DFT results

We ran r²SCAN+rVV10 on Y4Te3Se4 (space group C2/m) and found that its elastic stiffness C11 is 91.0 GPa, its elastic stiffness C12 is 34.4 GPa, its elastic stiffness C13 is 34.5 GPa, its elastic stiffness C22 is 80.6 GPa, its elastic stiffness C23 is 32.5 GPa and its elastic stiffness C33 is 84.5 GPa.
When defect chalcopyrite HgAl2Se4 (space group I-4) is calculated with r2SCAN, the elastic stiffness C16 is 0.9 GPa.
We ran r²SCAN+rVV10 on Fr6SnCl8 (space group R-3) and found that its elastic stiffness C15 is -0.6 GPa.
We ran r²SCAN+rVV10 on Cs<sub>2</sub>KSmCl<sub>6</sub> (space group Fm-3m, no. 225) and found that its elastic stiffness C11 is 51.2 GPa, its elastic stiffness C12 is 5.0 GPa and its elastic stiffness C44 is 4.0 GPa.